At the BEEF-vdW level, V3WNi3Si5 (space group R3m) (remark: doubtful: it includes the strain energy of another functional's geometry) shows an E_form of -0.04 eV/atom.
According to r2SCAN+SOC, electrons in AlAsIn2Se3 (space group Cm) has a thermopower S with 1e+18 carriers/cm³ at 300 K of -256 μV K⁻¹, a thermopower S with 1e+19 carriers/cm³ at 300 K of -96 μV K⁻¹ and a thermopower S with 1e+20 carriers/cm³ at 300 K of -30 μV K⁻¹.
At the DFT-r2SCAN level, Zr2RuAu (space group P4/mmm) shows an ε2^inter(0.5 eV) of 46, an ε2^inter(0.75 eV) of 39, an ε2^inter(1 eV) of 43, an ε2^inter(1.25 eV) of 33, an ε2^inter(1.5 eV) of 23 and an ε2^inter(2 eV) of 15.
According to r2SCAN+rVV10, NbSe2 (niobium diselenide) (space group R-3m) has a Nb 4d partial density of states at the Fermi level per eV per Nb atom of 1.36 and a Se 4p partial density of states at the Fermi level per eV per Se atom of 0.25.
At the DFT-r2SCAN level, CdHg5S3Se3 (space group Cm) shows an E_form of -0.30 eV/atom.
According to DFT-r2SCAN, AsCuLa2S5 (space group Cmc21) has a distance to the convex hull of 109 meV per atom, an energy of cohesion of 4.69 eV/atom and a mass per unit volume of 4.79 g cm⁻³.
According to DFT-r2SCAN, AgCu3 (space group P-1) has an ε2^inter(3 eV) of 6.0 and an ε2^inter(5 eV) of 5.1.
According to r2SCAN+SOC, Co2GaHf2 (space group Immm) has a m_orb(Co) for M ∥ b of 0.072 Bohr magnetons, a m_orb(Ga) for M ∥ b of 0.000 Bohr magnetons, an orbital moment per Co atom (M ∥ a) of 0.053 Bohr magnetons and an orbital moment per Ga atom (M ∥ a) of -0.002 Bohr magnetons.